| compound | symmetry | method | result |
|---|---|---|---|
| Tl₄Ce₃YS₈ | R-3m | r²SCAN+rVV10 | minimum Y–S interatomic distance 2.77 Å; minimum Ce–S interatomic distance 2.84 Å; minimum Tl–S interatomic distance 3.22 Å |
| Ba3In2Sn9 | Immm | r2SCAN meta-GGA | minimum In–Sn interatomic distance 3.01 Å; closest Sn–Sn contact distance 3.04 Å; minimum Ba–In interatomic distance 3.55 Å; minimum Ba–Sn interatomic distance 3.76 Å |
| C₁₈H₁₃N₃ | P-1 | r²SCAN+rVV10 | minimum C–H interatomic distance 1.08 Å; minimum C–N interatomic distance 1.28 Å; closest C–C contact distance 1.38 Å |
| SrLa₂Pd₄As₄ | Pmmm | r2SCAN meta-GGA | minimum Pd–As interatomic distance 2.46 Å; minimum La–As interatomic distance 3.22 Å; minimum Sr–Pd interatomic distance 3.24 Å |
| Sr₂V₃O₈(OH) | P2₁/m | r²SCAN+U | minimum O–H interatomic distance 0.99 Å; minimum V–O interatomic distance 1.67 Å; minimum Sr–O interatomic distance 2.52 Å |
| La₄CBi₂ | P2₁/m | r²SCAN+rVV10 | minimum La–C interatomic distance 2.35 Å; minimum La–Bi interatomic distance 3.28 Å |
| ScB₄ | P4/mbm | r2SCAN meta-GGA | closest B–B contact distance 1.58 Å; minimum Sc–B interatomic distance 2.66 Å |
| TiFe₄P₂ | P4₂/mnm | r2SCAN meta-GGA | minimum Fe–P interatomic distance 2.26 Å; minimum Ti–P interatomic distance 2.68 Å |
| CuAg2 | P4/nmm | r2SCAN meta-GGA | closest Cu–Cu contact distance 2.46 Å; minimum Cu–Ag interatomic distance 2.69 Å; closest Ag–Ag contact distance 2.86 Å |
| Rb₂Te₅ | C2/m | r²SCAN+rVV10 | closest Te–Te contact distance 2.79 Å; minimum Rb–Te interatomic distance 3.69 Å |
| NaTlSiF₆ | P312 | r2SCAN meta-GGA | minimum Si–F interatomic distance 1.70 Å; minimum Na–F interatomic distance 2.28 Å; minimum Tl–F interatomic distance 2.80 Å |
| C₃H₃O₃N₂Br | P2₁/m | r²SCAN+rVV10 | minimum C–H interatomic distance 1.08 Å; minimum O–N interatomic distance 1.21 Å; minimum C–N interatomic distance 1.31 Å; minimum C–O interatomic distance 1.31 Å; minimum C–Br interatomic distance 1.84 Å |
| Cu₂AsSe₄ | P-42m | r2SCAN meta-GGA | minimum Cu–Se interatomic distance 2.38 Å; minimum As–Se interatomic distance 2.39 Å |
| SrSn₂F₁₁ | Cmmm | r2SCAN meta-GGA | minimum Sn–F interatomic distance 1.94 Å; closest F–F contact distance 2.16 Å; minimum Sr–F interatomic distance 2.53 Å |
| Cs₃PbU₃Se₈ | R-3m | r²SCAN+rVV10 | minimum U–Se interatomic distance 2.86 Å; minimum Pb–Se interatomic distance 3.06 Å; minimum Cs–Se interatomic distance 3.59 Å |
| TlPuF₄ | P4/mmm | r²SCAN+U | minimum Pu–F interatomic distance 2.40 Å; minimum Tl–F interatomic distance 2.83 Å |
| Mg4MnTa3N8 | R-3m | r2SCAN meta-GGA | minimum Ta–N interatomic distance 2.12 Å; minimum Mg–N interatomic distance 2.18 Å; minimum Mn–N interatomic distance 2.19 Å |
| CsTh2(PO4)3 | C2/c | r2SCAN meta-GGA | minimum P–O interatomic distance 1.52 Å; minimum Th–O interatomic distance 2.38 Å; minimum Cs–O interatomic distance 2.97 Å |
| Rh₅Pt | P4/mmm | r2SCAN meta-GGA | closest Rh–Rh contact distance 2.67 Å; closest Pt–Pt contact distance 2.70 Å |
| CsNa₂YCl₆ | R3 | r²SCAN+rVV10 | minimum Y–Cl interatomic distance 2.65 Å; minimum Na–Cl interatomic distance 2.72 Å; minimum Cs–Cl interatomic distance 3.33 Å |
| Ba₆N₃H₂Cl | P-3m1 | r²SCAN+rVV10 | minimum Ba–N interatomic distance 2.75 Å; minimum Ba–H interatomic distance 3.00 Å; minimum Ba–Cl interatomic distance 3.30 Å |
| C₂₈H₃₄N₈O₈S₂ | P-1 | r²SCAN+rVV10 | minimum H–N interatomic distance 1.01 Å; minimum C–H interatomic distance 1.08 Å; closest N–N contact distance 1.26 Å; minimum C–N interatomic distance 1.33 Å; minimum C–O interatomic distance 1.35 Å; closest C–C contact distance 1.38 Å |
| La₄CuZnRh₂O₁₂ | P-1 | r²SCAN+U | minimum Rh–O interatomic distance 1.96 Å; minimum Cu–O interatomic distance 1.99 Å; minimum Zn–O interatomic distance 2.03 Å; minimum La–O interatomic distance 2.40 Å |
| HfIrPt | Cmcm | r2SCAN meta-GGA | minimum Hf–Pt interatomic distance 2.63 Å; closest Ir–Ir contact distance 2.74 Å |
| Hf4CuC2 | Cmcm | r2SCAN meta-GGA | minimum Hf–C interatomic distance 2.26 Å; minimum Hf–Cu interatomic distance 2.60 Å |
| Rh₂CuZn₆ | C2/m | r2SCAN meta-GGA | minimum Cu–Zn interatomic distance 2.56 Å; closest Zn–Zn contact distance 2.56 Å; minimum Rh–Zn interatomic distance 2.58 Å |
| C₉H₁₃N₅O₆ | P-1 | r²SCAN+rVV10 | minimum H–O interatomic distance 0.98 Å; minimum H–N interatomic distance 1.02 Å; minimum C–H interatomic distance 1.08 Å; minimum O–N interatomic distance 1.23 Å; minimum C–O interatomic distance 1.24 Å; minimum C–N interatomic distance 1.30 Å |
| Mn₂Fe₃Sb(PO₄)₆ | R3 | r²SCAN+U | minimum P–O interatomic distance 1.50 Å; minimum Fe–O interatomic distance 1.92 Å; minimum Sb–O interatomic distance 1.93 Å; minimum Mn–O interatomic distance 2.16 Å |
| Zn₂PaNpO₈ | C2/m | r2SCAN meta-GGA | minimum Np–O interatomic distance 1.84 Å; minimum Zn–O interatomic distance 1.94 Å; minimum Pa–O interatomic distance 2.04 Å |
| CaRh₂Ga₃ | P6/mmm | r2SCAN meta-GGA | minimum Rh–Ga interatomic distance 2.54 Å; minimum Ca–Rh interatomic distance 2.98 Å |
| HoSnGe | Cmcm | r2SCAN meta-GGA | closest Ge–Ge contact distance 2.62 Å; closest Sn–Sn contact distance 2.92 Å; minimum Ho–Ge interatomic distance 3.01 Å |
| Sc₄Zr₃O₁₂ | P1 | r2SCAN meta-GGA | minimum Sc–O interatomic distance 2.05 Å; minimum Zr–O interatomic distance 2.05 Å |